Calculated properties

r²SCAN+rVV10 predicts that GaInHgSe$_{4}$ in I-4 has a distance to the next valence band of 0.00 eV.
PBE0 predicts that tantalum replacing hafnium paired with silicon replacing hafnium in monoclinic hafnia in P2$_{1}$/c has a transition level above valence band (+2/+1) of 0.80 eV, a transition level above valence band (+1/0) of 5.06 eV and a transition level above valence band (0/-1) of 5.17 eV.
r²SCAN+SOC gives the (100) surface of ZrMg in P4/nmm (9.2 Å thick) a work function of 3.39 eV.
r²SCAN+rVV10, harmonic gives WAg$_{2}$Se$_{4}$ in I-42m (element: Ag) a lowest optical phonon at Γ (negative if imaginary) by r2SCAN of 42 cm⁻¹, a highest phonon at Γ without the LO shift by r2SCAN of 288 cm⁻¹, a lowest phonon among the waves that double the cell (negative if imaginary) by r2SCAN of 21 cm⁻¹, a most imaginary phonon (negative, or 0 if there is none) by r2SCAN of 0 cm⁻¹, a top of the phonon spectrum by r2SCAN of 294 cm⁻¹ and a mean phonon frequency by r2SCAN of 138 cm⁻¹.
DFT-r2SCAN gives BaInSi in Imma a mean Bader charge (Ba) of 1.15 e, a mean Bader charge (In) of -0.38 e and a mean Bader charge (Si) of -0.77 e.
HSE06+D3(BJ) gives C$_{6}$Br$_{6}$ in P2$_{1}$/c a mean electron effective mass of 0.60 m_e.
DD-RSH-CAM gives Te on As's site in Cd2SiAs4 in Pnma (site 4c at 0.1 0.25 0.96) (remark: further charges may be stable) a transition level above valence band (+1/0) of 0.76 eV and a transition level below conduction band (+1/0) of 0.02 eV.
DFT-r2SCAN predicts that the (001) surface of Hf$_{6}$N$_{5}$ in C2/m (half a plane of N termination above 3 Hf) has an outer atoms move out from slab middle (N) of -0.24 Å.
r²SCAN+U gives Co2GaF7 in C2/c a largest atomic moment of 2.62 μB, a magnetisation of 0.00 T and a lead of parallel spins over the best other order of -8 meV per magnetic atom.
DFT-r2SCAN predicts that a neutral vacancy on the gallium sublattice in Ga$_{4}$AsP$_{3}$ in P-43m (Ga-rich) has a unrelaxed formation energy of 4.71 eV.
DFT-HSE06 gives KRb4F6 in R-3c, #167 a theoretical band gap of 0.00 eV.
DFT-r2SCAN predicts that the (110) surface of CoTa$_{2}$B$_{2}$ in P4/mbm has a surface energy of 3.41 J/m2.